1. Ge(111)/trigonal La2O3(0001): r2SCAN+rVV10 work per unit area to separate the interface into two free surfaces 0.671 J/m^2, smallest cross-interface atomic separation 3.26 angstrom, dipole potential step across the interface 0.326 eV
2. RbPrSe2(0001)/CuBS2(103): r2SCAN+rVV10 work per unit area to separate the interface into two free surfaces 0.275 J/m^2, smallest cross-interface atomic separation 3.26 angstrom, dipole potential step across the interface -2.59 eV
3. YCuO2(10-10)/Au2O3(100): r2SCAN+rVV10 work per unit area to separate the interface into two free surfaces 1.50 J/m^2, smallest cross-interface atomic separation 1.83 angstrom, dipole potential step across the interface -0.83 eV
4. LaP(100)/K2Se3(110): r2SCAN+rVV10 work per unit area to separate the interface into two free surfaces 0.518 J/m^2, smallest cross-interface atomic separation 2.28 angstrom, dipole potential step across the interface 0.166 eV
5. MoC(10−11)–Ru(0001) interface: r2SCAN+rVV10 reversible work per unit area to separate the interface into two free surfaces 4.61 J/m^2, adhesion energy W_ad (capped at twice the metal's surface energy) 4.61 J/m^2, contact angle 65 °, interface distance d_int 2.08 angstrom
6. ZrMo2(110)/cubic CdSe(110): r2SCAN+rVV10 (remark: this method failed a lab check: work of separation) work per unit area to separate the interface into two free surfaces 2.35 J/m^2
7. tetragonal YSi2(001)/Cu2ZnSnS4(100): r2SCAN+rVV10 (remark: this method failed a lab check: work of separation) work per unit area to separate the interface into two free surfaces 1.59 J/m^2
8. GdScO3(001)/SrTiO3(110), lattice match 2: r2SCAN+rVV10 work per unit area to separate the interface into two free surfaces 2.91 J/m^2, smallest cross-interface atomic separation 1.95 angstrom, dipole potential step across the interface -0.314 eV
9. LaMg(100)/BaNbO3(100): r2SCAN+rVV10 work per unit area to separate the interface into two free surfaces 3.00 J/m^2, smallest cross-interface atomic separation 2.63 angstrom, V_CPD 0.03 eV
10. bixbyite-type In2O3(110)–Ag(001) interface: r2SCAN+rVV10 (remark: this method failed a lab check: a work of adhesion's change between two substrates) reversible work per unit area to separate the interface into two free surfaces 1.29 J/m^2, adhesion energy W_ad (capped at twice the metal's surface energy) 1.29 J/m^2, contact angle 90 °
11. F-43m BN(110) on P-4m2 AlInP2(100) [zincblende (110)]: r2SCAN+rVV10 work per unit area to separate the interface into two free surfaces 0.265 J/m^2, smallest cross-interface atomic separation 3.07 angstrom, dipole potential step across the interface -0.141 eV
12. ZrSe2(0001)/cubic GeTe(111): r2SCAN+rVV10 work per unit area to separate the interface into two free surfaces 0.32 J/m^2, smallest cross-interface atomic separation 2.88 angstrom, dipole potential step across the interface 0.74 eV
13. NiAl(110)/BaSrTi2O6(100) [perovskite (110)]: r2SCAN+rVV10 (remark: this method failed a lab check: work of separation) work per unit area to separate the interface into two free surfaces 1.34 J/m^2
14. ThSe(100)/TiSi2(010) [Fddd]: r2SCAN+rVV10 work per unit area to separate the interface into two free surfaces 1.58 J/m^2, smallest cross-interface atomic separation 2.83 angstrom, V_CPD -1.60 eV
15. SiO2(001) [P4_12_12]/triclinic HfZrO4(001) [baddeleyite (001)], lattice match 2: r2SCAN+rVV10 work per unit area to separate the interface into two free surfaces 3.17 J/m^2, smallest cross-interface atomic separation 1.64 angstrom, dipole potential step across the interface 1.27 eV
16. BeF2(10-11)/CoF2(100): r2SCAN+rVV10 work per unit area to separate the interface into two free surfaces 0.932 J/m^2, smallest cross-interface atomic separation 1.53 angstrom, dipole potential step across the interface 1.10 eV